Calculated properties

Pt2AgB2 (I4/mmm) by r2SCAN → perceptual lightness L* 77, CIELAB a* (+ red, − green) -4, b* value -1, CIELAB chroma 4